Calculated properties

Zr₄TiZn₅ (No. 123) by r2SCAN+D3(BJ)-ATM → unit cell volume (10 atoms) 175.1 Å³, volume per atom 17.51 Å³
CaLaAgCu (No. 216) by r2SCAN+SOC → unit cell volume (16 atoms) 396.5 Å³
AlB₃As₄ (No. 215) by PET-OMat-S (machine-learned potential) → unit cell volume 131.0 Å³, number of formula units Z 1
VInO₂ (No. 166) by DFT-PBEsol → unit cell volume (hexagonal axes, Z = 3) 155.3 Å³
NaInF₄ (No. 13) by DFT-r2SCAN → unit cell volume (12 atoms) 166.1 Å³, volume per atom 13.84 Å³
NbMnTe₄ (No. 10) by r2SCAN+rVV10 → unit cell volume 166.2 Å³, number of atoms in the cell 6, volume per atom 27.70 Å³
Gd₂CS (No. 166) by DFT-PBE → unit cell volume (hexagonal axes, 12 atoms) 237.2 Å³
Ba₆N₂Po₃ (No. 167) by r2SCAN+rVV10 → unit cell volume (hexagonal axes, Z = 6) 2318 Å³
LiZrRuSb (No. 216) by DFT (LDA) → unit cell volume 252.7 Å³, number of atoms in the cell 16, volume per atom 15.79 Å³
Eu2AmTaO6 (P21/c) by DFT-r2SCAN → unit cell volume 289.2 Å³, number of atoms in the cell 20
Zn₄SeSTe₂ (No. 5) by PET-OMat-S (machine-learned potential) → unit cell volume 407.4 Å³, number of formula units Z 2
Ag₃In₂GaO₆ (No. 12) by PET-OMAD-S (machine-learned potential) → unit cell volume (24 atoms) 328.8 Å³
CoNiGe₂Si₂ (No. 166) by RPBE → unit cell volume (hexagonal axes, Z = 3) 265.3 Å³, volume per atom 14.74 Å³
VOCl₂Br (No. 12) by rVV10 → unit cell volume 427.5 Å³, number of formula units Z 4
In₂AlP₃ (No. 119) by SevenNet-0 (machine-learned potential) → unit cell volume (12 atoms) 292.2 Å³, volume per atom 24.35 Å³
Na₂MnCoAs₂ (No. 115) by DFT-PBEsol (remark: doubtful) → unit cell volume 105.6 Å³, number of formula units Z 1